Formula & Symmetry & Method & Remark & Total magnetic moment [μB/formula unit] \\
\hline
rutile germanium dioxide & - & r2SCAN & - & 0.00 \\
VLi2Se2 & P-4m2, #115 & r2SCAN & another spin order may be lower & 3.0 \\
Hg5S5O4 & P1, #1 & r²SCAN+rVV10 & - & 0.00 \\
PdNiFe2 & I4/mmm, #139 & r2SCAN & - & 7.02 \\
VN2Br2 & Immm, #71 & r²SCAN+rVV10 & - & 0.00 \\
Sn4CuCo3 & P3m1, #156 & rVV10 & doubtful: it relaxed to a cell whose proportions differ from the given one's by over 8%; another spin order may be lower & 3.71 \\
Tl2V3Sc3C2 & P-4m2, #115 & PBE & another spin order may be lower & 2.97 \\
Li4CoAuIn2 & R3m & RPBE & another spin order may be lower & 0.54 \\